Within DFT-r2SCAN, CsAg<sub>2</sub>I<sub>3</sub> in No. 62 is found to have a volume of the unit cell (24 atoms) of 986.4 Å³.

perovskite MnVO3 in Pnma was studied in DFT-r2SCAN, where its cell volume V (Z = 4) equals 196.2 Å³.

Within DFT-r2SCAN, Au<sub>3</sub>Ag in No. 25 is found to have a unit cell volume of 70.04 Å³ and a number of formula units Z of 1.

Within DFT-r2SCAN, Ca<sub>10</sub>(O<sub>2</sub>)(PO<sub>4</sub>)<sub>6</sub> in No. 147 is found to have a cell volume of 517.9 Å³, a number of formula units Z of 1 and a volume per atom of 12.33 Å³.

Cu2SBr2 in Pmmm was studied in DFT (LDA), where its unit-cell volume equals 111.9 Å³ and its number of atoms in the cell equals 5.

Rb<sub>2</sub>HfO<sub>2</sub>(O<sub>2</sub>) in No. 15 was studied in PBE0, where its volume of the unit cell equals 509.9 Å³, its number of formula units Z equals 4 and its volume per atom equals 18.21 Å³.

orthorhombic platinum silicide in No. 62 was studied in DFT-HSE06, where its unit cell volume (Z = 4) equals 119.4 Å³.

rock-salt hafnium nitride in No. 225 was studied in DFT (LDA), where its cell volume (Z = 4) equals 89.20 Å³.

Ni<sub>4</sub>SiGe<sub>3</sub> in No. 6 was studied in DFT-PBE, where its cell volume equals 107.8 Å³ and its number of atoms in the cell equals 8.

Cd<sub>3</sub>Hg<sub>4</sub>S<sub>3</sub>Se<sub>4</sub> in No. 160 was studied in MACE-MPA-0 (machine-learned potential), where its cell volume V (hexagonal axes) equals 969.3 Å³ and its number of atoms in the cell equals 42.

Within SevenNet-l3i5 (machine-learned potential), Si<sub>4</sub>Ge<sub>3</sub>C in No. 156 is found to have a unit cell volume of 151.2 Å³ and a number of atoms in the cell of 8.

α-hafnium was studied in DFT-PBE, where its unit cell volume equals 44.91 Å³, its number of atoms in the cell equals 2 and its volume per atom equals 22.45 Å³.